Simulation summary

Crystal & Symmetry & Functional & Unit-cell volume (Z = 2) [Å³] \\
\hline
WRu6Ga5 & Cmmm & r²SCAN & 328.6 \\